First-principles data

- Mg₂Ir₅AlP₂ in P4/mbm, no. 127: r²SCAN Ir 5d contribution to N(EF) in states per eV per Ir atom 0.27, Al 3p contribution to N(EF) in states per eV per Al atom 0.20, P 3p contribution to N(EF) in states per eV per P atom 0.16
- thenardite-type cadmium orthosilicate, at 300 K: r²SCAN phononic part of the thermal conductivity for heat flow along the crystallographic a axis 3.2 W/(m K), lattice contribution to the b-axis thermal conductivity 3.4 W/(m K), lattice thermal conductivity κl in the c direction 4.7 W/(m K)
- Pt₂AuZn₃ in P4/mmm, no. 123: r²SCAN DOS at the Fermi level 0.25 per eV per atom
- Ni₇Ga in P6̄m2, no. 187: r²SCAN formation energy from the elements -0.09 eV atom⁻¹
- Au3In0.25Sc0.75 in Pmmn, random alloy: r²SCAN formation energy from the elements -0.54 eV atom⁻¹
- NaTmBr₄ in P2/m, no. 10: r2SCAN+rVV10 shifted to the HSE06 gap (remark: 4f levels left out) threshold energy for direct absorption of 1 per micrometer 5.26 eV, calculated absorption onset relative to the band gap 0.72 eV, threshold energy for direct absorption of 10 per micrometer 5.83 eV, 589 nm absorption coefficient due to k-conserving transitions 0.00 per μm, ideal PCE at 0.5 μm absorber thickness (direct transitions only) 0.0 %
- BaCr₂(P₂O₇)₂ in P1̄, no. 2, at 300 K: r2SCAN+U κL along a in a single 100 nm grain 3.5 W/(m K), κL ∥ b (within one 100 nm grain) 3.3 W/(m K), intragranular κ_lat along the c axis (grain size 100 nm) 3.0 W/(m K)
- AgMg₂AlTe₄ in I4̄2m, no. 121, (110) face: r²SCAN surface energy σ 0.36 J/m²
- elpasolite Cs₂NaErBr₆: r2SCAN+rVV10 (remark: 4f levels left out) hull distance 0.0 meV/atom, density 4.47 g/cm^3
- Pb₃Bi₂F₁₂ in P1, no. 1: r²SCAN calculated electronic band gap 5.07 eV
- junction between Cd₀.₁₂₅Zn₀.₈₇₅O and Mg₀.₁₈₇₅Zn₀.₈₁₂₅O on ZnO(101̄0): HSE06 + SOC (remark: this method failed a lab check: barrier for holes) valence-band offset (Cd₀.₁₂₅Zn₀.₈₇₅O minus Mg₀.₁₈₇₅Zn₀.₈₁₂₅O) 0.203 eV
- arsenopyrite-type RuSbS, Br_S: r2SCAN with HSE06 band edges E_ZPL (hole capture, initial charge 0) 0.97 eV, relaxation energy for hole capture in charge state 0 0.18 eV, average phonon energy for hole capture in charge state 0 30 meV, S (Huang–Rhys, lower bound) for h⁺ capture at q = 0 6.2, classical activation energy for non-radiative capture of a hole by the defect with charge 0 0.84 eV, emission maximum assuming radiative hole capture by a center of charge 0 0.79 eV
- cubic GaAs (110)/tetragonal InGaAs₂ (100) [zincblende (110)] heterointerface: r2SCAN+rVV10 (remark: not checked against measurements) valence-band offset (GaAs minus InGaAs₂) -0.13 eV, conduction-band offset (GaAs minus InGaAs₂) 0.56 eV
- TiTa₃C₄ in I4/mmm, no. 139: r²SCAN calculated electronic band gap 0.00 eV
- RbSrIrH₆ in F4̄3m, no. 216: r2SCAN + SOC VB split-off energy 0.59 eV, valence-band spin-splitting energy 0.00 meV, spin splitting of the conduction band 0.00 meV, CB spin-splitting coefficient α 0.09 eV Å
- CaMg₁₁Al in C2/m, no. 12: r²SCAN mean Bader effective charge QB of Ca 1.32 e, mean Bader effective charge QB of Mg 0.69 e, mean Bader effective charge QB of Al -4.92 e
- La₂MgVO₆ in R3̄, no. 148, (0001) face, Mg termination above LaO₃ and, on the other side, LaO₃ termination above V: r2SCAN+U mean surface excess energy per unit area 1.53 J/m², occupied surface-state energy relative to the VBM 0.63 eV, mean tensile surface stress averaged over in-plane directions -0.7 N/m
- NaAg₃O₂ in Ibam, no. 72, at 300 K: r²SCAN phononic part of the thermal conductivity for heat flow along the crystallographic a axis 1.4 W/(m K), lattice contribution to the b-axis thermal conductivity 2.0 W/(m K), lattice thermal conductivity κl in the c direction 3.4 W/(m K)
- rhombohedral yttrium oxyfluoride in R3̄m, no. 166, Ruᵢ: r2SCAN with HSE06 band edges unpaired electron number in the q = +4 state 0.00, unpaired electron number in the q = +3 state 1, unpaired electron number in the q = +2 state 0.00, unpaired electron number in the q = +1 state 1, unpaired electron number in the q = 0 state 2, unpaired electron number in the q = -1 state 1
- Sc₃AuN in R3̄c, no. 167: r²SCAN N NQCC (absolute value) 0.050 MHz, frequency of the uppermost N NQR line 0.038 MHz
- Au4SnSiS6 in Cm: r2SCAN+SOC calculated electronic band gap 1.25 eV
- LaNiZn in Pnma: r²SCAN average Bader volume of La 22.2 Å^3, average Bader volume of Ni 18.6 Å^3, average Bader volume of Zn 17.6 Å^3
- β-GeSe2 in P21/c, N on Se's site, site 4e at 0.43 0.17 0.4: HSE06 (remark: further charges may be stable) (−/+) charge transition level above the VBM 0.83 eV, (−/+) charge transition level below the CBM 1.68 eV
- Na₂Pb₂S₃ in C2/m, no. 12: LDA frequency of the lowest Γ-point optical mode (negative values denote imaginary frequencies) 53.38 cm-1